DFT results

ScInAl2N4 (P4/mmm) by DFT (PBEsol) => unit cell volume 82.74 Å³, number of atoms in the cell 8
Sc2W5B7 (Cmcm) by r2SCAN meta-GGA => unit cell volume 606.5 Å³, number of formula units Z 4
SO2 (sulfur dioxide) (Aea2) by HSE06+D3 (remark: doubtful: two programs disagree under rVV10) => unit cell volume (12 atoms) 227.9 Å³
BaPb2Cl6 (P31c) by r2SCAN+rVV10 => unit cell volume 477.0 Å³, number of atoms in the cell 18
CaMg7B2 (P3m1) by r2SCAN meta-GGA => unit cell volume (10 atoms) 196.6 Å³
Ca2CoPO6 (Fm-3m) by DFT (PBEsol) => unit cell volume 392.8 Å³, number of atoms in the cell 40
stannite Cu2CdSnSe4 (I-42m) by PBE0 => unit cell volume 396.5 Å³, number of atoms in the cell 16
ordered Ba0.8Ca0.2Te (I4/mmm) by PBE0 => unit cell volume 833.3 Å³, number of atoms in the cell 20, volume per atom 41.67 Å³